[r²SCAN] tetragonal Ni2RhSc (P4/mmm, No. 123): volume of the unit cell (Z = 1) = 53.25 Å³
[r²SCAN] orthorhombic TlLi2AsSe2S2 (Fmm2, No. 42): unit cell volume (32 atoms) = 771.2 Å³
[GGA-PBEsol] NaLuS2 (R-3m): unit-cell volume (hexagonal axes, 12 atoms) = 254.4 Å³
[rVV10] trigonal Sn2HfS2Se4 (P3m1, No. 156): cell volume V = 229.2 Å³, number of formula units Z = 1, volume per atom = 25.47 Å³
[r²SCAN] rhombohedral PdBaBr6 (R-3, No. 148): unit-cell volume (hexagonal axes, 24 atoms) = 781.0 Å³
[GGA-PBEsol] Zr7Pd16InGa8 (Fm-3m): unit cell volume (Z = 4) = 2063 Å³, volume per atom = 16.12 Å³
[MACE-MPA-0 (machine-learned potential)] cubic Al2YLaO6 (Fm-3m, No. 225): unit cell volume (40 atoms) = 428.4 Å³, volume per atom = 10.71 Å³
[r²SCAN+rVV10] monoclinic V2Lu2O7 (C2/m, No. 12): unit cell volume = 301.2 Å³, number of atoms in the cell = 22
[PET-OMat-S (machine-learned potential)] hexagonal Ni2Ge (P6_3/mmc, No. 194): conventional cell volume (Z = 2) = 71.08 Å³
[PBE+U] monoclinic CoBe3NaF9 (Cc, No. 9): unit-cell volume (Z = 4) = 701.7 Å³
[r²SCAN] rhombohedral SnSbTe2 (R-3m, No. 166): unit cell volume (hexagonal axes) = 376.2 Å³, number of formula units Z = 3
[r²SCAN+D4] monoclinic HfSeS2 (Pm, No. 6): cell volume (8 atoms) = 172.9 Å³, volume per atom = 21.61 Å³
[r²SCAN] cubic GaPO4 (P-43m, No. 215): unit-cell volume (6 atoms) = 58.92 Å³, volume per atom = 9.820 Å³
[PET-OMAD-S+D3(BJ) (machine-learned potential)] orthorhombic Ga2STe2 (Imm2, No. 44): cell volume V (Z = 2) = 259.1 Å³
[MACE-MPA-0 (machine-learned potential)] orthorhombic CuNiLa2 (Amm2, No. 38): unit-cell volume (Z = 2) = 192.7 Å³
[HSE06+D3(BJ)] monoclinic ZrHf2S4Se2 (Cm, No. 8): unit-cell volume (Z = 2) = 398.5 Å³, volume per atom = 22.14 Å³
[GGA-PBE] orthorhombic AuBa (Cmcm, No. 63): cell volume = 275.4 Å³, number of atoms in the cell = 8, volume per atom = 34.43 Å³
[GGA-PBEsol] tetragonal Al8Mo (I4/mmm, No. 139): conventional cell volume = 282.6 Å³, number of atoms in the cell = 18
[r²SCAN] LiSr2(BO3)F2 (P-421m): unit cell volume = 220.3 Å³, number of atoms in the cell = 18, volume per atom = 12.24 Å³
[GGA-PBE] Zr2Mo2Si3Ge (Pm): volume of the unit cell = 136.0 Å³, number of formula units Z = 1
[r²SCAN+D3(BJ)] ScNbSi (P4/nmm): volume of the conventional unit cell (6 atoms) = 109.6 Å³
[DFT-LDA] rhombohedral NiRu (R-3m, No. 166): cell volume (hexagonal axes) = 70.71 Å³, number of formula units Z = 3, volume per atom = 11.79 Å³
[GGA-PBEsol] tetragonal Al6VTa (P4/mmm, No. 123): unit cell volume = 120.3 Å³, number of atoms in the cell = 8
[r²SCAN] rhombohedral CsC2N3 (R3, No. 146): unit-cell volume (hexagonal axes) = 563.0 Å³, number of formula units Z = 6, volume per atom = 15.64 Å³